compound	space group	theory	remark	result
V₃In₂O₈	P4bm	PBE+U	another spin order may be lower	magnetic moment 1.00 μB per formula unit
MoTc2Si	Fm-3m	DFT-r2SCAN	-	magnetic moment 0.00 μB per formula unit
VNbO₄	P2₁/c	DFT-PBE	other calculations of this phase find no net moment	net moment per formula unit 1.99 μB
Co₃Si	Cmcm	DFT-r2SCAN	-	magnetic moment per formula unit 3.40 μB
YBiCo₂Se₅	P2₁/m	r2SCAN+U+rVV10	-	magnetic moment 0.00 μB/formula unit
NiMoF₆	R3̄	PBEsol+SOC	-	total spin moment 0.01 μB per formula unit
Mg₃Rh₃Ga	Cmmm	DFT (LDA)	-	net moment per formula unit 0.00 μB
Sr₂MnGe₂O₇ melilite	-	r2SCAN+U	-	total magnetic moment 0.00 μB per formula unit
Ho2NiAgSb2	P-4m2	DFT-PBEsol	4f moments left out	magnetic moment 0.00 μB per formula unit
Ba₂EuNbO₆	C2/c	DFT-r2SCAN	-	net magnetic moment 6.0 μB/formula unit
K₂AgBr₃F	Amm2	r2SCAN+rVV10	-	net magnetic moment 0.00 μB per formula unit
Cs2RbCrF6	Fm-3m	r2SCAN+rVV10	-	net moment per formula unit 3.0 μB
ScNiRh2	P4/mmm	DFT-r2SCAN	-	net magnetic moment 0.00 μB/formula unit
Tl₂PbTe₂	R3m	r2SCAN+rVV10	-	magnetic moment 0.00 μB per formula unit
V₂CrB₂	P4/mbm	DFT-r2SCAN	-	total spin moment 0.14 μB per formula unit
Fe₃CrV₂(PO₄)₆	P1	r2SCAN+U	-	magnetic moment 2.00 μB/formula unit
PdNi2	P-3m1	DFT-PBE	-	magnetic moment 1.66 μB per formula unit
RhSiSe	P2₁/c	DFT-r2SCAN	-	net magnetic moment 0.00 μB per formula unit
Li2InSb	Fm-3m	DFT-r2SCAN	-	total magnetic moment 0.00 μB/formula unit
YSbSe3	R3m	r2SCAN+rVV10	-	total magnetic moment per formula unit 0.00 Bohr magnetons
A-site-ordered perovskite LaCu₃Mn₄O₁₂	-	DFT-r2SCAN	-	total magnetic moment 10.0 μB/formula unit
Sr2CuSeO6	I4/m	DFT (LDA)	doubtful: the run may have ended in a false, metastable or unconverged electronic or spin state	magnetic moment per formula unit 0.00 μB
Rb₂MnZr₃O₂F₁₂	Imm2	r2SCAN+U+rVV10	the magnetic order is undecided	magnetic moment per formula unit 0.00 μB
Ni4Cu4Ga	I4/mmm	DFT-r2SCAN	-	total spin moment per formula unit 0.00 μB